Calculated properties

crystal, space group, system, functional, remark, vacuum work function [eV]
Sc3AlN2, P63/mmc, "(10-10) surface, ending in 0.5 Al (out of ScAl) over Sc (out of ScN), N (out of ScN), ScAl0.5 (out of ScAl) and ScN", r²SCAN, -, 3.09
Nb₂PdSe₆, C2/m, "(20-1) surface plane, top layer Se, then 2 Se", r²SCAN+rVV10, -, 5.35
Cu₂Hf, I4/mmm, (001) surface plane, r²SCAN, -, 4.82
GaPdY₂, P2₁/m, "(100) surface plane, top layer Pd, then Y", r²SCAN, -, 3.44
CuAsO3, R-3, "(10-11) surface, ending in O over As", r²SCAN, -, 5.87
In₂LaMgZn, I-4m2, "(100) surface plane, 6.7 Å thick", HSE06, -, 3.67
MgPd₅Sc₄, P4/mmm, "(001) surface plane, top layer Mg, then Pd", r²SCAN, -, 3.25
Al₉LaNi₃, R32, "(10-11) surface plane, top layer La, then NiAl", r²SCAN, -, 3.40
PdY, Cmcm, "(001) surface plane, top layer PdY, then PdY", r²SCAN, -, 3.39
OSc₂Zr, Cmmm, "(110) surface plane, top layer Sc, then O", r²SCAN, -, 3.26
N₂Nb₃, R-3c, (11-26) surface plane, r²SCAN, -, 3.46
NiTbY₂, Pnma, (031) surface plane, r²SCAN, -, 3.38
CoB (cobalt monoboride), Pnma, "(110) surface plane, 7.8 Å thick", r²SCAN, -, 5.17
InAl4PSb4, I-4, "(100) surface, 4.8 Å film", HSEsol, doubtful, 5.03
InPd₂Te, P-6m2, (11-22) surface plane, r²SCAN, -, 4.60
GeRh₂Sb, Pmc2₁, "(110) surface plane, top layer GeSb, then Rh", r²SCAN, -, 4.77
BaGaIr₂P, I4mm, "(001) surface plane, top layer a half-occupied layer of Ba, then P", r²SCAN, -, 1.22
CuPt₂Si₂Sr, -, "(10-10) film, roughly 11 angstroms thick, using the ordered phase's crystallographic axes, outermost platinum atoms replaced by cobalt", HSE06, doubtful, 4.29
CsCuHfTe₃, Cmcm, (011) surface plane, r²SCAN+rVV10, -, 4.23
Au₂Ga₂HfSc, P-6m2, "(10-10) surface plane, top layer a half-occupied layer of Au, then ScHf", r²SCAN, -, 4.62
Sc2OsZn, Fm-3m, (331) surface, r²SCAN+rVV10, -, 3.67
FeRh₃Zn₂, P-3m1, (10-12) surface plane, r²SCAN, -, 4.75
AsHfPZr, R3m, "(11-20) surface plane, 7.3 Å thick", r²SCAN, -, 3.94
In3AlSb4, I-42m, "(101) surface, ending in Sb over In", r²SCAN+rVV10, -, 4.63
CaCo₂Si₂, I4/mmm, "(103) surface plane, top layer Co, then Si", r²SCAN, -, 3.85
TiPt5Ga, P4/mmm, "(001) surface, ending in Ga over 2 Pt", r²SCAN, -, 4.08
WCo3, P-6m2, (11-22) surface, r²SCAN, -, 4.06
Au2Al, Fm-3m, "(110) surface, 8.5 Å film", rev-vdW-DF2, doubtful, 4.95
RhAs₃ (rhodium triarsenide), Im-3, "(110) surface plane, top layer As, then 2 As", r²SCAN, -, 4.93
Ba5Ti4MoO15, Cmmm, "(110) surface, ending in TiO2 over BaO, TiO2, BaO, TiO2, BaO and MoO2", r²SCAN, -, 3.29
B₄BaC₄Ca, P2/c, (100) surface plane, r²SCAN, -, 2.37
Al₂C, P6₃/mmc, (10-10) surface plane, r²SCAN, -, 3.28